Formula; Space group; Case; Functional; Remark; Result
Al0.6875Ga0.3125Sb/In0.0625Al0.9375Sb on InAs(001); -; -; HSE06 with spin–orbit coupling; -; "electron barrier from the first layer into the second -0.025 eV; hole barrier from the first layer into the second 0.093 eV; calculated first layer's gap 1.298 eV; calculated second layer's gap 1.366 eV"
Ga2La8Rh; No. 12; -; r²SCAN; -; resistivity times mean free path along worst axis 30.7 ×10⁻¹⁶ Ω m²
C10H7BrN2; No. 14; -; r²SCAN+rVV10; -; "energy above hull 294 meV/atom; cohesive energy 5.18 eV/atom; density 1.84 g/cm³"
BiSbTe2S; R3m; -; r²SCAN+rVV10 and r²SCAN; -; "elastic constant (C11) 82.5 GPa; elastic constant (C12) 21.1 GPa; elastic constant (C13) 17.4 GPa; elastic constant (C33) 32.3 GPa; elastic constant (C44) 14.8 GPa; elastic constant (C14) -7.7 GPa"
Er2HfS5; No. 62; Zr on the Er site, at the defect's most favorable μ limit; r²SCAN with HSE06 band edges; further charges may be stable; "formation energy with Fermi level at valence band top (charge +1) -1.02 eV; formation energy with Fermi level at valence band top (charge 0) 0.59 eV; formation energy with Fermi level at valence band top (charge -1) 3.02 eV"
ErMn2(10-11) slab; No. 194; top layer Mn, then Mn and ErMn and, on the other side, top layer Er, then Er and 2 Mn; r²SCAN; -; "mean surface energy 1.59 J/m²; mean tensile surface stress averaged over directions 0.8 N/m"
CaGe2O5; Pbam; -; r²SCAN; -; "mean phonon frequency (Ca) 244 cm-1; mean phonon frequency (Ge) 288 cm-1; mean phonon frequency (O) 492 cm-1"
AuSe3SrY; No. 11; -; r²SCAN with spin–orbit coupling; The undoped crystal's own electrons and holes change the coefficient by 10 μV/K or more up to 10¹⁹ per cm³ at 600 K and up to 10¹⁹ at 900 K, and the second set's often at heavier doping and lower temperature too. Those values, of which some even have their sign reversed, hang on the gap, and on giving electrons and holes the same relaxation time. r2SCAN usually makes a gap too narrow. HSE06 gives these bands a gap of 0.91 eV; "undoped Seebeck coefficient (best conducting, 600 K) 25 μV/K; undoped Seebeck coefficient (best conducting, 900 K) 26 μV/K; undoped Seebeck coefficient (second, 300 K) -585 μV/K; undoped Seebeck coefficient (second, 600 K) -394 μV/K; undoped Seebeck coefficient (second, 900 K) -325 μV/K"
MgZnGeSe4; I-4; on the lattice of ZnCdGeSe4; r²SCAN; -; "lowest optical phonon at the zone centre (negative if imaginary) 69.58 cm⁻¹; mean electronic relative permittivity 5.644; long-wavelength refractive index (mean over directions) 2.376; birefringence (extraordinary less ordinary index) 0.069"
IrLaSi2; No. 63; -; r²SCAN; -; "colour CIELAB (L*) 74; colour CIELAB (a*) -1; colour CIELAB (b*) 8; colour CIELAB (C*) 8"
As4Au2Ba3Cu2; No. 164; -; r²SCAN; -; volume 26 Å³ per atom
La8Ru2Zn; No. 12; -; r²SCAN; -; "resistivity times mean free path along worst axis 36.8 ×10⁻¹⁶ Ω m²; spin polarisation of current 7 %"
Al2Ba3Te6; No. 15; -; r²SCAN+rVV10; -; "bulk over shear modulus 1.97; longitudinal sound speed 2.93 km/s; transverse sound speed 1.61 km/s; mean sound speed 1.80 km/s; Debye temperature 161 K; minimum lattice thermal conductivity 0.31 W/(m K)"
NiMn2Sb2O10; P42/mnm; -; r²SCAN+U; -; "largest atomic moment 2.55 μB; magnetisation 0.00 T; lead of parallel spins over the best other order -7 meV per magnetic atom"
Al2Cu2YZr; No. 187; -; PET-MAD-S 1.6 (machine-learned potential); -; formation energy -0.4 eV per atom
AlLuO6W; No. 149; constrained to the LaAlWO6 lattice; GGA-PBEsol; -; "lowest optical phonon at the zone centre (negative if imaginary) -27.37 cm⁻¹; mean electronic relative permittivity 4.557; long-wavelength refractive index (mean over directions) 2.135; birefringence (extraordinary less ordinary index) -0.082"